* monoclinic AgAu₂PtSr₈ (P2/m, monoclinic): r2SCAN DOS at the Fermi level (SOC included) 0.51 per eV per atom
* rhombohedral Au₁₅Ca₂Sb₂ (R3̄m, rhombohedral): r2SCAN DOS at the Fermi level (SOC included) 0.30 per eV per atom
* CuHg2GaSe4 (I-42m): r²SCAN+rVV10 DOS at the Fermi level (SOC included) 0.00 per eV per atom
* tetragonal HfPd₅Sb (P4/mmm, tetragonal): r2SCAN DOS at the Fermi level (SOC included) 0.30 per eV per atom
* CaLa4Sn15 (P4/mmm): r2SCAN DOS at the Fermi level (SOC included) 0.62 per eV per atom
* orthorhombic Al₂Pt₂Sr₃ (Pbcm, orthorhombic): r2SCAN DOS at the Fermi level (SOC included) 0.50 per eV per atom
* tetragonal GaNb₁₄Ta (P4/mmm, tetragonal): r2SCAN DOS at the Fermi level (SOC included) 1.25 per eV per atom
* monoclinic Te₃Ti₂ (C2/m, monoclinic): r2SCAN DOS at the Fermi level (SOC included) 0.48 per eV per atom